Simulation summary

* Ca2NiIr2 (Immm): DFT-r2SCAN hyperbolic bandwidth 0.63 eV, mean imaginary dielectric constant ε₂ due to interband transitions at wavelengths of 800 to 2500 nm 15
* orthorhombic Mg5Cu6Zn (Immm): DFT-r2SCAN hyperbolic bandwidth 0.00 eV, mean imaginary dielectric constant ε₂ due to interband transitions at wavelengths of 800 to 2500 nm 27
* tetragonal CaRh2In (P4/mmm): DFT-r2SCAN hyperbolic bandwidth 0.00 eV, mean imaginary dielectric constant ε₂ due to interband transitions at wavelengths of 800 to 2500 nm 24
* Mg6Ag2In (Immm): DFT-r2SCAN hyperbolic bandwidth 0.00 eV, mean imaginary dielectric constant ε₂ due to interband transitions at wavelengths of 800 to 2500 nm 78
* YbCd3O4 (Cmmm): DFT-r2SCAN hyperbolic bandwidth 0.00 eV, mean imaginary dielectric constant ε₂ due to interband transitions at wavelengths of 800 to 2500 nm 1.7
* tetragonal Mg4RhZn3 (P4/mmm): DFT-r2SCAN hyperbolic bandwidth 0.00 eV, mean imaginary dielectric constant ε₂ due to interband transitions at wavelengths of 800 to 2500 nm 55
* orthorhombic MgIn6Ga2 (Immm): DFT-r2SCAN hyperbolic bandwidth 0.00 eV, mean imaginary dielectric constant ε₂ due to interband transitions at wavelengths of 800 to 2500 nm 79
* tetragonal Y4AgGa3 (P4/mmm): DFT-r2SCAN hyperbolic bandwidth 0.00 eV, mean imaginary dielectric constant ε₂ due to interband transitions at wavelengths of 800 to 2500 nm 28
* Fe5Ni (P4/mmm): DFT-r2SCAN hyperbolic bandwidth 0.00 eV, mean imaginary dielectric constant ε₂ due to interband transitions at wavelengths of 800 to 2500 nm 21
* orthorhombic BaAgIn3 (Cmcm): DFT-r2SCAN hyperbolic bandwidth 0.00 eV, mean imaginary dielectric constant ε₂ due to interband transitions at wavelengths of 800 to 2500 nm 31
* Zr2CoNi (P-1): DFT-r2SCAN hyperbolic bandwidth 0.00 eV, mean imaginary dielectric constant ε₂ due to interband transitions at wavelengths of 800 to 2500 nm 42
* tetragonal CaRh2Si2 (I4/mmm): DFT-r2SCAN hyperbolic bandwidth 0.00 eV, mean imaginary dielectric constant ε₂ due to interband transitions at wavelengths of 800 to 2500 nm 25
* rhombohedral Mg2AgZn16 (R3m): DFT-r2SCAN hyperbolic bandwidth 0.00 eV, mean imaginary dielectric constant ε₂ due to interband transitions at wavelengths of 800 to 2500 nm 70
* Ca2Zn6Ga (P-3m1): DFT-r2SCAN hyperbolic bandwidth 0.00 eV, mean imaginary dielectric constant ε₂ due to interband transitions at wavelengths of 800 to 2500 nm 58
* monoclinic Mg2AgGa2 (C2/m): DFT-r2SCAN hyperbolic bandwidth 0.00 eV, mean imaginary dielectric constant ε₂ due to interband transitions at wavelengths of 800 to 2500 nm 35
* rhombohedral Ti2Mn3Co (R-3m): DFT-r2SCAN hyperbolic bandwidth 0.00 eV, mean imaginary dielectric constant ε₂ due to interband transitions at wavelengths of 800 to 2500 nm 42
* orthorhombic Sc2MgNb (Cmmm): DFT-r2SCAN hyperbolic bandwidth 0.00 eV, mean imaginary dielectric constant ε₂ due to interband transitions at wavelengths of 800 to 2500 nm 39
* orthorhombic ScMg2Zr4 (Cmmm): DFT-r2SCAN hyperbolic bandwidth 0.00 eV, mean imaginary dielectric constant ε₂ due to interband transitions at wavelengths of 800 to 2500 nm 52
* trigonal Y2RhPt3In2 (P3m1): DFT-r2SCAN hyperbolic bandwidth 0.00 eV, mean imaginary dielectric constant ε₂ due to interband transitions at wavelengths of 800 to 2500 nm 43
* tetragonal ordered SrCu2Ga1.5Al0.5 (P-4m2): DFT-r2SCAN hyperbolic bandwidth 0.00 eV, mean imaginary dielectric constant ε₂ due to interband transitions at wavelengths of 800 to 2500 nm 33
* tetragonal ZrNi15Si4 (P4/mmm): DFT-r2SCAN hyperbolic bandwidth 0.00 eV, mean imaginary dielectric constant ε₂ due to interband transitions at wavelengths of 800 to 2500 nm 52
* tetragonal SrAg3Ge (P4/nmm): DFT-r2SCAN hyperbolic bandwidth 0.00 eV, mean imaginary dielectric constant ε₂ due to interband transitions at wavelengths of 800 to 2500 nm 24
* tetragonal Sc5Mg2Rh2Cu (P4/mbm): DFT-r2SCAN hyperbolic bandwidth 0.00 eV, mean imaginary dielectric constant ε₂ due to interband transitions at wavelengths of 800 to 2500 nm 36
* monoclinic MgNiSn3 (C2/m): DFT-r2SCAN hyperbolic bandwidth 0.00 eV, mean imaginary dielectric constant ε₂ due to interband transitions at wavelengths of 800 to 2500 nm 63
* monoclinic BaPt2Bi2 (P21/m): r2SCAN+rVV10 hyperbolic bandwidth 0.00 eV, mean imaginary dielectric constant ε₂ due to interband transitions at wavelengths of 800 to 2500 nm 29
* monoclinic ScZr5Ir6 (C2/m): DFT-r2SCAN hyperbolic bandwidth 0.00 eV, mean imaginary dielectric constant ε₂ due to interband transitions at wavelengths of 800 to 2500 nm 36
* orthorhombic Zr3Ir2Pd (Cmmm): DFT-r2SCAN hyperbolic bandwidth 0.00 eV, mean imaginary dielectric constant ε₂ due to interband transitions at wavelengths of 800 to 2500 nm 46
* Y4Ir3 (R-3m): DFT-r2SCAN hyperbolic bandwidth 0.00 eV, mean imaginary dielectric constant ε₂ due to interband transitions at wavelengths of 800 to 2500 nm 28
* rhombohedral ordered Mg0.75Zn0.25Rh (R-3m): DFT-r2SCAN hyperbolic bandwidth 0.00 eV, mean imaginary dielectric constant ε₂ due to interband transitions at wavelengths of 800 to 2500 nm 19
* Sc6Pd5Pt (Immm): DFT-r2SCAN hyperbolic bandwidth 0.00 eV, mean imaginary dielectric constant ε₂ due to interband transitions at wavelengths of 800 to 2500 nm 12
* trigonal InSb4Te7 (P-3m1): r2SCAN+rVV10 hyperbolic bandwidth 0.00 eV, mean imaginary dielectric constant ε₂ due to interband transitions at wavelengths of 800 to 2500 nm 36
* monoclinic Y6Bi3Sb2Te (C2/m): r2SCAN+rVV10 hyperbolic bandwidth 0.00 eV, mean imaginary dielectric constant ε₂ due to interband transitions at wavelengths of 800 to 2500 nm 4.2